Computed values

Mg5Sb4Sr (space group P-3m1) | HSE06 with spin–orbit coupling | intrinsic a-axis conductivity normalised by the relaxation time τ at 600 K: 0.0076 ×10¹⁸ per Ω m s | intrinsic a-axis conductivity normalised by the relaxation time τ at 900 K: 0.14 ×10¹⁸ per Ω m s
CdTe5Zn4 (space group P3m1) | r²SCAN with spin–orbit coupling | intrinsic a-axis conductivity normalised by the relaxation time τ at 600 K: 2.4e-05 ×10¹⁸ per Ω m s | intrinsic a-axis conductivity normalised by the relaxation time τ at 900 K: 0.0020 ×10¹⁸ per Ω m s | c-axis electrical conductivity per relaxation time σ/τ of the undoped material at 600 K: 1.4e-05 ×10¹⁸ per Ω m s | c-axis electrical conductivity per relaxation time σ/τ of the undoped material at 900 K: 0.00088 ×10¹⁸ per Ω m s
Se2Te (space group P-3m1) | r²SCAN with spin–orbit coupling (remark: The undoped crystal's own electrons and holes change the coefficient by 10 μV/K or more up to 10¹⁹ per cm³ at 300 K, up to 10²⁰ at 600 K and up to 10²⁰ at 900 K, and the second set's often at heavier doping and lower temperature too. Those values hang on the gap, and on giving electrons and holes the same relaxation time. r2SCAN usually makes a gap too narrow. HSE06 gives these bands a gap of 0.15 eV) | intrinsic a-axis conductivity normalised by the relaxation time τ at 300 K: 0.42 ×10¹⁸ per Ω m s | intrinsic a-axis conductivity normalised by the relaxation time τ at 600 K: 2.1 ×10¹⁸ per Ω m s | intrinsic a-axis conductivity normalised by the relaxation time τ at 900 K: 5.4 ×10¹⁸ per Ω m s | c-axis electrical conductivity per relaxation time σ/τ of the undoped material at 300 K: 0.38 ×10¹⁸ per Ω m s | c-axis electrical conductivity per relaxation time σ/τ of the undoped material at 600 K: 1.3 ×10¹⁸ per Ω m s | c-axis electrical conductivity per relaxation time σ/τ of the undoped material at 900 K: 2.6 ×10¹⁸ per Ω m s
AsMgPSn (space group Cc) | r²SCAN with spin–orbit coupling | largest principal value of the undoped σ/τ tensor at 900 K: 0.0011 ×10¹⁸ per Ω m s | σ2/τ (undoped, 900 K): 0.00096 ×10¹⁸ per Ω m s | undoped σ/τ along the least conducting axis at 900 K: 0.00086 ×10¹⁸ per Ω m s
Ga2InSb3 (space group Cc) | r²SCAN with spin–orbit coupling (remark: The undoped crystal's own electrons and holes change the coefficient by 10 μV/K or more up to 10¹⁸ per cm³ at 300 K, up to 10¹⁹ at 600 K and up to 10¹⁹ at 900 K, and the second set's often at heavier doping and lower temperature too. Those values, of which some even have their sign reversed, hang on the gap, and on giving electrons and holes the same relaxation time. r2SCAN usually makes a gap too narrow. HSE06 gives these bands a gap of 0.40 eV) | largest principal value of the undoped σ/τ tensor at 300 K: 0.087 ×10¹⁸ per Ω m s | largest principal value of the undoped σ/τ tensor at 600 K: 0.47 ×10¹⁸ per Ω m s | largest principal value of the undoped σ/τ tensor at 900 K: 1.2 ×10¹⁸ per Ω m s | σ2/τ (undoped, 300 K): 0.082 ×10¹⁸ per Ω m s | σ2/τ (undoped, 600 K): 0.46 ×10¹⁸ per Ω m s | σ2/τ (undoped, 900 K): 1.1 ×10¹⁸ per Ω m s
CuAlGeSe4 (space group I-4) | r²SCAN with spin–orbit coupling (remark: The undoped crystal's own electrons and holes change the coefficient by 10 μV/K or more up to 10¹⁸ per cm³ at 900 K, and the second set's often at heavier doping and lower temperature too. Those values hang on the gap, and on giving electrons and holes the same relaxation time. r2SCAN usually makes a gap too narrow. HSE06 gives these bands a gap of 1.95 eV) | intrinsic electrical conductivity divided by the relaxation time at 600 K: 3.6e-05 ×10¹⁸ per Ω m s | intrinsic electrical conductivity divided by the relaxation time at 900 K: 0.0049 ×10¹⁸ per Ω m s
Ag2GeP2 (space group I-42d) | r²SCAN with spin–orbit coupling (remark: The undoped crystal's own electrons and holes change the coefficient by 10 μV/K or more up to 10¹⁹ per cm³ at 300 K, up to 10¹⁹ at 600 K and up to 10²⁰ at 900 K, and the second set's often at heavier doping and lower temperature too. Those values, of which some even have their sign reversed, hang on the overlap, and on giving electrons and holes the same relaxation time. r2SCAN can close a real gap. HSE06 gives these bands a gap of 0.19 eV) | intrinsic electrical conductivity divided by the relaxation time at 300 K: 1.6 ×10¹⁸ per Ω m s | intrinsic electrical conductivity divided by the relaxation time at 600 K: 2.9 ×10¹⁸ per Ω m s | intrinsic electrical conductivity divided by the relaxation time at 900 K: 4.5 ×10¹⁸ per Ω m s
Ba5Bi2OTe (space group P4/mmm) | r²SCAN with spin–orbit coupling (remark: The undoped crystal's own electrons and holes change the coefficient by 10 μV/K or more up to 10¹⁸ per cm³ at 600 K and up to 10¹⁹ at 900 K, and the second set's often at heavier doping and lower temperature too. Those values hang on the gap, and on giving electrons and holes the same relaxation time. r2SCAN usually makes a gap too narrow) | intrinsic electrical conductivity divided by the relaxation time at 300 K: 0.0090 ×10¹⁸ per Ω m s | intrinsic electrical conductivity divided by the relaxation time at 600 K: 0.25 ×10¹⁸ per Ω m s | intrinsic electrical conductivity divided by the relaxation time at 900 K: 0.96 ×10¹⁸ per Ω m s
PbSr2 (space group Pnma) | r²SCAN with spin–orbit coupling (remark: The undoped crystal's own electrons and holes change the coefficient by 10 μV/K or more up to 10¹⁹ per cm³ at 600 K and up to 10²⁰ at 900 K, and the second set's often at heavier doping and lower temperature too. Those values, of which some even have their sign reversed, hang on the gap, and on giving electrons and holes the same relaxation time. r2SCAN usually makes a gap too narrow. HSE06 gives these bands a gap of 0.12 eV) | intrinsic electrical conductivity divided by the relaxation time at 600 K: 0.22 ×10¹⁸ per Ω m s | intrinsic electrical conductivity divided by the relaxation time at 900 K: 1.1 ×10¹⁸ per Ω m s
As3InZn4 (space group R-3m) | r²SCAN with spin–orbit coupling (remark: The undoped crystal's own electrons and holes change the coefficient by 10 μV/K or more up to 10²¹ per cm³ at 300 K, up to 10²¹ at 600 K and up to 10²¹ at 900 K, and the second set's often at heavier doping and lower temperature too. Those values, of which some even have their sign reversed, hang on the overlap, and on giving electrons and holes the same relaxation time. r2SCAN can close a real gap. HSE06 gives these bands no gap) | intrinsic a-axis conductivity normalised by the relaxation time τ at 300 K: 86 ×10¹⁸ per Ω m s | intrinsic a-axis conductivity normalised by the relaxation time τ at 600 K: 88 ×10¹⁸ per Ω m s | intrinsic a-axis conductivity normalised by the relaxation time τ at 900 K: 91 ×10¹⁸ per Ω m s | c-axis electrical conductivity per relaxation time σ/τ of the undoped material at 300 K: 180 ×10¹⁸ per Ω m s | c-axis electrical conductivity per relaxation time σ/τ of the undoped material at 600 K: 180 ×10¹⁸ per Ω m s | c-axis electrical conductivity per relaxation time σ/τ of the undoped material at 900 K: 180 ×10¹⁸ per Ω m s
FeRuP4 (space group P2/m) | r²SCAN with spin–orbit coupling (remark: The undoped crystal's own electrons and holes change the coefficient by 10 μV/K or more up to 10¹⁹ per cm³ at 600 K and up to 10²⁰ at 900 K, and the second set's often at heavier doping and lower temperature too. Those values hang on the gap, and on giving electrons and holes the same relaxation time. r2SCAN usually makes a gap too narrow. HSE06 gives these bands a gap of 1.11 eV) | intrinsic electrical conductivity divided by the relaxation time at 300 K: 0.00030 ×10¹⁸ per Ω m s | intrinsic electrical conductivity divided by the relaxation time at 600 K: 0.11 ×10¹⁸ per Ω m s | intrinsic electrical conductivity divided by the relaxation time at 900 K: 0.99 ×10¹⁸ per Ω m s